Computed values

Bi4Pb2Sb2Te11 (R-3m, #166) by r2SCAN => total magnetic moment 0.00 μB per formula unit
Li3Fe5S8 (P-42m) by r2SCAN+rVV10 (remark: the magnetic order is undecided) => total magnetic moment 0.00 μB per formula unit
Hf5Rb2Cs2O12 (P-3, #147) by r2SCAN+rVV10 => total magnetic moment 0.00 μB per formula unit
lapieite (NiCuSbS3) by r2SCAN => total magnetic moment 0.00 μB per formula unit
GaInCu2O4 (P-3m1, #164) by r2SCAN => total magnetic moment 0.00 μB per formula unit
TaCu6O8Cl (Fm-3m, #225) by r2SCAN+U+rVV10 => total magnetic moment 0.00 μB per formula unit
Tl2Ca2O5 (Cmcm) by r2SCAN => total magnetic moment 0.00 μB per formula unit
BiCuO2 (C2/m) by r2SCAN => total magnetic moment 0.00 μB per formula unit
Fe2AgF8 (Pmna, #53) by r2SCAN+U => total magnetic moment 0.00 μB per formula unit
WMgSr2O6 (P21/c, #14) by r2SCAN => total magnetic moment 0.00 μB per formula unit
Cs2NaVO4 (P21/m) by r2SCAN => total magnetic moment 0.00 μB per formula unit
PtCaO3 (R-3, #148) by r2SCAN => total magnetic moment 0.00 μB per formula unit
Re2S4Cl5 (P1, #1) by TASK (remark: another spin order may be lower) => total magnetic moment 1.00 μB per formula unit
Ga2Cu2Pa (I4/mmm, #139) by r2SCAN-L => total magnetic moment 0.00 μB per formula unit
schafarzikite-type MgSb2O4 by r2SCAN+rVV10 => total magnetic moment 0.00 μB per formula unit
Rh2SrH7 (I4/mmm, #139) by r2SCAN => total magnetic moment 0.00 μB per formula unit
FeLuSi2 (Cmcm, #63) by r2SCAN => total magnetic moment 0.00 μB per formula unit
Cu2SeS (P3m1, #156) by r2SCAN => total magnetic moment 0.00 μB per formula unit
O4-type CoLiO2 by r2SCAN => total magnetic moment 0.00 μB per formula unit
InKTe2 (I4/mcm, #140) by HSE06 => total magnetic moment 0.00 μB per formula unit
RuZrBa2O6 (Fm-3m, #225) by r2SCAN => total magnetic moment 2.0 μB per formula unit
tolbachite (CuCl2) by LDA (remark: other calculations of this phase find no net moment) => total magnetic moment 0.98 μB per formula unit
LaSiH (Cmcm, #63) by r2SCAN => total magnetic moment 0.00 μB per formula unit
CaTbTl2 (P4/mmm) by r2SCAN (remark: 4f moments left out) => total magnetic moment 0.00 μB per formula unit